First-principles data

Formula, Space group, Method, Remark, K/G, Longitudinal sound velocity v_L [km/s], Transverse speed of sound [km/s], Average sound velocity [km/s], Debye temperature [K], Minimum lattice thermal conductivity [W m-1 K-1]
CaYIr2Ge4, Immm, r2SCAN, "metallic, and in good metals electrons carry most of the heat", 2.39, 4.67, 2.42, 2.71, 303, 0.74
Y4CON2, I4/mmm, r2SCAN, "metallic, and in good metals electrons carry most of the heat", 1.30, 7.40, 4.56, 5.03, 608, 1.5
NbCrMnAl, F-43m, r2SCAN, -, 1.63, 6.87, 3.99, 4.43, 548, 1.4
triclinic FeSb4O12, "P1, #1", r²SCAN+U, -, 1.54, 6.11, 3.61, 3.99, 518, 1.4
orthorhombic YScCu4, "Immm, #71", r2SCAN, "metallic, and in good metals electrons carry most of the heat", 4.28, 4.39, 1.85, 2.09, 243, 0.68
tetragonal ScPtAu2, "I4/mmm, #139", r2SCAN, "metallic, and in good metals electrons carry most of the heat", 3.87, 3.74, 1.64, 1.85, 214, 0.59
triclinic C20H12Cd3N14S6, "P-1, #2", r²SCAN+rVV10, -, 2.36, 3.42, 1.78, 1.99, 250, 0.69
orthorhombic K3VS4, "Pnma, #62", r²SCAN+rVV10, -, 2.15, 4.03, 2.16, 2.41, 240, 0.52